Within r²SCAN, NbZr2TiO8 (P-4m2) is found to have a total magnetic moment of 0.43 μB per formula unit.
Within r²SCAN, Mn2Ni9Ge (P4/mmm) is found to have a net moment of 12.01 μB per formula unit.
platinum monoboride (I4/mmm) was studied in GGA-PBE, where its net moment equals 0.00 μB per formula unit.
ThZr2O6 (P-1) was studied in r²SCAN, where its total magnetic moment per formula unit equals 0.00 μB.
Within r²SCAN, Cu2MgAlSe4 (I-42m) is found to have a total spin moment of 0.58 μB per formula unit.
Within r²SCAN, Ba7Al10 (R-3m) is found to have a magnetic moment of 0.72 μB/formula unit.
Within HSE, Na2RuBr6 (R-3) (remark: another spin order may be lower) is found to have a total spin moment of 2.00 μB/formula unit.
Sr4Cu2O7 (C2/m) was studied in r²SCAN+U, where its magnetic moment per formula unit equals 0.00 μB.
Rh4Co (C2/m) was studied in PBEsol+SOC (remark: another spin order may be lower), where its magnetic moment per formula unit equals 2.01 μB.
anti-Th3P4-type Y4Sb3 was studied in GGA-PBE, where its total magnetic moment per formula unit equals 0.00 μB.
yttrium indium oxide (R-3) was studied in HSE06+D3, where its total magnetic moment equals 0.00 μB/formula unit.
Ni3SnP6 (C2/c) was studied in r²SCAN, where its net moment equals 0.00 μB per formula unit.
Within r²SCAN+rVV10, Po2Te3 (C2/m) is found to have a net magnetic moment of 0.00 μB/formula unit.
Within GGA-PBEsol, dysprosium niobate (I4_1/amd) (remark: other calculations of this phase find no net moment) is found to have a total magnetic moment of 5.00 μB/formula unit.
Within r²SCAN, TaWC2 (P63/mmc) is found to have a total spin moment of 0.00 μB per formula unit.
Cu3AuF8 (P-1) was studied in r²SCAN, where its magnetic moment equals 0.00 μB/formula unit.
Within r²SCAN, Y2Ni4ZnGa3 (P-4m2) is found to have a total magnetic moment of 0.00 μB per formula unit.
Within GGA-PBEsol, NaMnSb (P4/nmm) (remark: not the ground state) is found to have a total magnetic moment per formula unit of 3.69 μB.
CsCl-type LiPb was studied in r²SCAN, where its total magnetic moment equals 0.00 μB per formula unit.
FeTiTaO6 (P-42_1m) was studied in GGA-PBE, where its magnetic moment equals 0.00 μB per formula unit.
Within GGA-PBE, La2RuI2 (P-3m1) is found to have a net moment of 0.00 μB per formula unit.
Within r²SCAN+U, Ba8Cr7SbF40 (P1) (remark: the magnetic order is undecided) is found to have a total magnetic moment per formula unit of 3.00 μB.
La10Se9S10 (P-4) was studied in r²SCAN, where its net magnetic moment equals 0.00 μB per formula unit.
Within r²SCAN, Na4U3ZrN8 (R-3m) is found to have a magnetic moment of 0.00 μB/formula unit.
LaPdMnGe2 (I-4m2) was studied in GAM, where its net magnetic moment equals 4.20 μB/formula unit.
cesium magnesium phosphate (Pnma) was studied in r²SCAN, where its net moment equals 0.00 μB/formula unit.
Within r²SCAN+rVV10, Ca2SnS4 (I-4) is found to have a net magnetic moment of 0.00 μB per formula unit.
Fe2BSb (P2_1) was studied in r²SCAN (remark: another spin order may be lower), where its total spin moment equals 4.11 μB per formula unit.
Within HSE, K2(ClF4)(HF2) (P2_1/c) is found to have a magnetic moment of 0.00 μB/formula unit.
zinc metaborate (I-4) was studied in r²SCAN, where its total magnetic moment equals 0.00 μB per formula unit.
K2NiF4-type potassium tetrafluorocobaltate(II) was studied in GGA-PBEsol (remark: other calculations of this phase find no net moment), where its total magnetic moment equals 3.00 μB per formula unit.
Within r²SCAN+rVV10, Ir4Si3As2Te3 (C2) is found to have a net magnetic moment of 0.00 μB/formula unit.